EuCrAmZrO6 (F-43m) was studied in HSE06 hybrid DFT, where its computed band gap equals 0.00 eV.
Zr2AgIn (Pmmm) was studied in HSE06 hybrid DFT, where its computed band gap equals 0.00 eV.